Computed values

Q: What does r2SCAN meta-GGA give for LiTaF6 (space group R-3)?
A: The F_vib(50 K) is 55 meV/atom, the F_vib(100 K) is 52 meV/atom, the F_vib(200 K) is 39 meV/atom, the F_vib(298 K) is 17 meV/atom, the F_vib(600 K) is -89 meV/atom and the F_vib(1000 K) is -285 meV/atom.

Task: estimate the r2SCAN meta-GGA result for calcium tellurite (space group #4).
Answer: F_vib(50 K) 59 meV/atom, F_vib(100 K) 56 meV/atom, F_vib(200 K) 43 meV/atom, F_vib(298 K) 22 meV/atom, F_vib(600 K) -81 meV/atom and F_vib(1000 K) -273 meV/atom

Task: estimate the r2SCAN meta-GGA result for Nb3AlC2 (space group P63/mmc).
Answer: F_vib(50 K) 65 meV/atom, F_vib(100 K) 64 meV/atom, F_vib(200 K) 55 meV/atom, F_vib(298 K) 39 meV/atom, F_vib(600 K) -46 meV/atom and F_vib(1000 K) -216 meV/atom

Q: What does r2SCAN meta-GGA give for La6O12Rh (space group #148)?
A: The F_vib(50 K) is 51 meV/atom, the F_vib(100 K) is 49 meV/atom, the F_vib(200 K) is 37 meV/atom, the F_vib(298 K) is 16 meV/atom, the F_vib(600 K) is -87 meV/atom and the F_vib(1000 K) is -281 meV/atom.